{"compound": "hexagonal Co2Nb9S6", "space_group": "No. 189", "method": "r²SCAN", "E_hull [meV per atom]": 0.0, "cohesive energy [eV per atom]": 5.88, "density of states at the Fermi energy [per eV per atom]": 0.35, "bare Sommerfeld coefficient [mJ/(mol K²)]": 14.1, "D_calc [g cm⁻³]": 6.14}
{"compound": "Ca2PdSn", "space_group": "Amm2", "method": "r²SCAN", "E_hull [meV per atom]": 128, "cohesive energy [eV per atom]": 3.55, "density of states at the Fermi energy [per eV per atom]": 0.53, "bare Sommerfeld coefficient [mJ/(mol K²)]": 5.04, "D_calc [g cm⁻³]": 4.57, "formation energy per atom including spin-orbit coupling [eV per atom]": -0.668}
{"compound": "orthorhombic cesium lead bromide (CsPbBr3)", "method": "r²SCAN+rVV10", "50 K vibrational entropy [J/(mol K)]": 82.0, "100 K vibrational entropy [J/(mol K)]": 154.0, "200 K vibrational entropy [J/(mol K)]": 236.0, "298 K vibrational entropy [J/(mol K)]": 285.0, "600 K vibrational entropy [J/(mol K)]": 371.5, "1000 K vibrational entropy [J/(mol K)]": 435.0}
{"compound": "cubic AlCo2Zr", "space_group": "No. 225", "method": "r²SCAN", "constant-volume heat capacity (Cv, 50 K) [J/(mol K)]": 13.2, "constant-volume heat capacity (Cv, 100 K) [J/(mol K)]": 48.4, "constant-volume heat capacity (Cv, 200 K) [J/(mol K)]": 80.8, "constant-volume heat capacity (Cv, 298 K) [J/(mol K)]": 90.4, "constant-volume heat capacity (Cv, 600 K) [J/(mol K)]": 97.2, "constant-volume heat capacity (Cv, 1000 K) [J/(mol K)]": 98.8}
{"compound": "B2 FeTi", "method": "r²SCAN, quasi-harmonic to first order, at constant pressure, with the electrons' part, if any", "CP (r²SCAN, T = 300 K) [J/(mol K)]": 44.8, "expt.": "heat capacity = 46.75 J/(mol K) (298 K)"}
{"compound": "tetragonal Al4Ga4Zn", "space_group": "No. 139", "method": "r²SCAN", "E_hull [meV per atom]": 96, "cohesive energy [eV per atom]": 2.93, "density of states at the Fermi energy [per eV per atom]": 0.36, "bare Sommerfeld coefficient [mJ/(mol K²)]": 7.74, "D_calc [g cm⁻³]": 5.11}
{"compound": "tetragonal FeSc4Zn3", "space_group": "No. 123", "method": "PBEsol+DMFT", "electronic specific heat coefficient Cel/T [mJ/(mol K²)]": 14.112}
{"compound": "orthorhombic C2CoY", "space_group": "No. 38", "method": "r²SCAN", "lowest q = 0 optical phonon frequency ν_opt (minus sign if imaginary) [cm-1]": 190.5, "average linear CTE at 300 K [ppm/K]": 6.976, "average Grüneisen parameter at 300 K": 1.376, "CP(T = 300 K) [J/(mol K)]": 74.96, "S at 298.15 K [J/(mol K)]": 74.80}
{"compound": "tetragonal HfNi2Sn2", "space_group": "No. 129", "method": "r²SCAN", "E_hull [meV per atom]": 355, "cohesive energy [eV per atom]": 4.57, "density of states at the Fermi energy [per eV per atom]": 0.35, "bare Sommerfeld coefficient [mJ/(mol K²)]": 4.15, "D_calc [g cm⁻³]": 9.84, "formation energy per atom including spin-orbit coupling [eV per atom]": -0.134}
{"compound": "tetragonal RuTa", "space_group": "No. 123", "system": "uniaxial strain ε = -1.5% along [001]", "method": "PBEsol+DMFT", "electronic specific heat coefficient Cel/T [mJ/(mol K²)]": 5.060}
{"compound": "rhombohedral Al4CuInS8", "space_group": "No. 160", "method": "r²SCAN", "50 K vibrational entropy [J/(mol K)]": 22, "100 K vibrational entropy [J/(mol K)]": 85, "200 K vibrational entropy [J/(mol K)]": 230, "298 K vibrational entropy [J/(mol K)]": 343, "600 K vibrational entropy [J/(mol K)]": 570, "1000 K vibrational entropy [J/(mol K)]": 745}
{"compound": "orthorhombic AgCs2I", "space_group": "No. 63", "method": "r²SCAN+rVV10", "E_hull [meV per atom]": 91, "cohesive energy [eV per atom]": 2.36, "density of states at the Fermi energy [per eV per atom]": 0.11, "bare Sommerfeld coefficient [mJ/(mol K²)]": 1.04, "D_calc [g cm⁻³]": 4.15, "formation energy per atom including spin-orbit coupling [eV per atom]": -0.803}
{"compound": "PdSn2 IMC", "method": "r²SCAN", "volume change on formation from the elements [%]": -6.52, "formation energy [kJ/mol]": -121.5, "reaction energy for formation from competing phases [kJ/mol]": -7.2}
{"compound": "cubic Ca3Mo2O12Si3", "space_group": "No. 230", "method": "r²SCAN+U", "constant-volume heat capacity (Cv, 50 K) [J/(mol K)]": 30, "constant-volume heat capacity (Cv, 100 K) [J/(mol K)]": 120, "constant-volume heat capacity (Cv, 200 K) [J/(mol K)]": 264, "constant-volume heat capacity (Cv, 298 K) [J/(mol K)]": 346, "constant-volume heat capacity (Cv, 600 K) [J/(mol K)]": 446, "constant-volume heat capacity (Cv, 1000 K) [J/(mol K)]": 478}
{"compound": "cubic AgCr4MgSe8", "space_group": "No. 216", "method": "r²SCAN", "E_hull [meV per atom]": 7, "cohesive energy [eV per atom]": 3.60, "density of states at the Fermi energy [per eV per atom]": 0.40, "bare Sommerfeld coefficient [mJ/(mol K²)]": 13.3, "D_calc [g cm⁻³]": 5.27}
{"compound": "trigonal Ga2Zn7", "space_group": "No. 162", "method": "r²SCAN", "E_hull [meV per atom]": 57, "cohesive energy [eV per atom]": 1.72, "density of states at the Fermi energy [per eV per atom]": 0.26, "bare Sommerfeld coefficient [mJ/(mol K²)]": 5.58, "D_calc [g cm⁻³]": 7.31}